KBICl₃ (P2₁, No. 4)
functional: r2SCAN
net magnetic moment μ: 0.00 μ_B/atom

Cs2MgMnF6 (P-6m2)
functional: r2SCAN+U
net magnetic moment μ: 0.00 μ_B/atom

K₂Ge₂Si₂O₇ (P-3m1, No. 164)
functional: r2SCAN+rVV10
net magnetic moment μ: 0.00 μ_B/atom

Zr₂N (P4₂/mnm, No. 136)
functional: r2SCAN
net magnetic moment μ: 0.00 μ_B/atom

Li₅Mn₂NbO₈ (I4/m, No. 87)
functional: r2SCAN
net magnetic moment μ: 0.00 μ_B/atom

ScRh2Te4 (C2/m)
functional: r2SCAN
net magnetic moment μ: 0.00 μ_B/atom

ordered HgBr₀.₅Cl₀.₅ (I4mm, No. 107)
functional: r2SCAN+rVV10
net magnetic moment μ: 0.00 μ_B/atom

LiAgSnF6 (Pc)
functional: r2SCAN
net magnetic moment μ: 0.00 μ_B/atom

CoMnO₄ (I4₁md, No. 109)
functional: r2SCAN+U
remark: the magnetic order is undecided
net magnetic moment μ: 0.00 μ_B/atom

Mn3Co3AsP2 (P-62m)
functional: r2SCAN
net magnetic moment μ: 1.07 μ_B/atom

Rb₂MgCdI₆ (Fm-3m, No. 225)
functional: r2SCAN+rVV10
net magnetic moment μ: 0.00 μ_B/atom

Cs₂TiO₃ (Cmcm, No. 63)
functional: PBE
net magnetic moment μ: 0.00 μ_B/atom

AcGa2Si2 (I4/mmm)
functional: r2SCAN
net magnetic moment μ: 0.00 μ_B/atom

Ag₅SbS₄ (Cmc2₁, No. 36)
functional: HSE06
net magnetic moment μ: 0.00 μ_B/atom

ZnF2 (P-3m1)
functional: r2SCAN+rVV10
net magnetic moment μ: 0.00 μ_B/atom

AgInI₂ (I4/mcm, No. 140)
functional: rev-vdW-DF2
net magnetic moment μ: 0.00 μ_B/atom

CdGeO₃ perovskite
functional: r2SCAN
net magnetic moment μ: 0.00 μ_B/atom

BaCaSiO₄ (P3m1, No. 156)
functional: PBE
net magnetic moment μ: 0.00 μ_B/atom

AgAlO2 (Pna21)
functional: r2SCAN+rVV10
net magnetic moment μ: 0.00 μ_B/atom

Ra2AcTaO6 (R3)
functional: HSE06
net magnetic moment μ: 0.00 μ_B/atom

Tl₄AuTe₂I (I4/mcm, No. 140)
functional: r2SCAN
net magnetic moment μ: 0.00 μ_B/atom

KNa₂Hg₃Sb₃ (P-62m, No. 189)
functional: HSEsol
net magnetic moment μ: 0.00 μ_B/atom

FeBr2F (Immm)
functional: r2SCAN+U+rVV10
net magnetic moment μ: 0.00 μ_B/atom

Li₄SrSb₂ (P6₃/mmc, No. 194)
functional: r2SCAN
net magnetic moment μ: 0.00 μ_B/atom